When Bi2PtBa [No. 63] is calculated with r²SCAN+rVV10, the imaginary part of the interband dielectric function at 0.5 eV is 51, the imaginary part of the interband dielectric function at 0.75 eV is 34, the imaginary part of the interband dielectric function at 1 eV is 22, the imaginary part of the interband dielectric function at 1.25 eV is 20, the imaginary part of the interband dielectric function at 1.5 eV is 17 and the imaginary part of the interband dielectric function at 2 eV is 13. When IrV2Ta [No. 131] is calculated with r2SCAN meta-GGA, the imaginary part of the interband dielectric function at 0.5 eV is 90, the imaginary part of the interband dielectric function at 0.75 eV is 82, the imaginary part of the interband dielectric function at 1 eV is 55, the imaginary part of the interband dielectric function at 1.25 eV is 46, the imaginary part of the interband dielectric function at 1.5 eV is 44 and the imaginary part of the interband dielectric function at 2 eV is 39. We ran r2SCAN meta-GGA on Mo3V3Ge2 [No. 155] and found that its imaginary part of the interband dielectric function at 3 eV is 26 and its imaginary part of the interband dielectric function at 5 eV is 8.8. When Zn4Pt2Rh [No. 139] is calculated with r2SCAN meta-GGA, the imaginary part of the interband dielectric function at 3 eV is 11 and the imaginary part of the interband dielectric function at 5 eV is 5.7. We ran r2SCAN meta-GGA on MoHoC2 [No. 62] and found that its imaginary part of the interband dielectric function at 0.5 eV is 53, its imaginary part of the interband dielectric function at 0.75 eV is 34, its imaginary part of the interband dielectric function at 1 eV is 19, its imaginary part of the interband dielectric function at 1.25 eV is 14, its imaginary part of the interband dielectric function at 1.5 eV is 19 and its imaginary part of the interband dielectric function at 2 eV is 19. We ran r2SCAN meta-GGA on ordered CoGa0.5Al0.5 [No. 225] and found that its imaginary part of the interband dielectric function at 0.5 eV is 22, its imaginary part of the interband dielectric function at 0.75 eV is 20, its imaginary part of the interband dielectric function at 1 eV is 22, its imaginary part of the interband dielectric function at 1.25 eV is 22, its imaginary part of the interband dielectric function at 1.5 eV is 20 and its imaginary part of the interband dielectric function at 2 eV is 21. We ran r2SCAN meta-GGA on Ir3YB4 [No. 176] and found that its imaginary part of the interband dielectric function at 3 eV is 17 and its imaginary part of the interband dielectric function at 5 eV is 13. We ran r2SCAN meta-GGA on Cu2Pt5Rh [No. 55] and found that its imaginary part of the interband dielectric function at 0.5 eV is 144, its imaginary part of the interband dielectric function at 0.75 eV is 101, its imaginary part of the interband dielectric function at 1 eV is 74, its imaginary part of the interband dielectric function at 1.25 eV is 42, its imaginary part of the interband dielectric function at 1.5 eV is 30 and its imaginary part of the interband dielectric function at 2 eV is 22. When Ti4PTe5 [No. 12] is calculated with r2SCAN meta-GGA, the imaginary part of the interband dielectric function at 0.5 eV is 26, the imaginary part of the interband dielectric function at 0.75 eV is 19, the imaginary part of the interband dielectric function at 1 eV is 22, the imaginary part of the interband dielectric function at 1.25 eV is 28, the imaginary part of the interband dielectric function at 1.5 eV is 20 and the imaginary part of the interband dielectric function at 2 eV is 12. When YbRh3B2 [P6/mmm] is calculated with r2SCAN meta-GGA, the imaginary part of the interband dielectric function at 3 eV is 12 and the imaginary part of the interband dielectric function at 5 eV is 6.8. When Au8Si [No. 139] is calculated with r2SCAN meta-GGA, the imaginary part of the interband dielectric function at 3 eV is 8.6 and the imaginary part of the interband dielectric function at 5 eV is 5.2. We ran r2SCAN meta-GGA on Rh3Se8 [No. 148] and found that its imaginary part of the interband dielectric function at 3 eV is 17 and its imaginary part of the interband dielectric function at 5 eV is 8.0.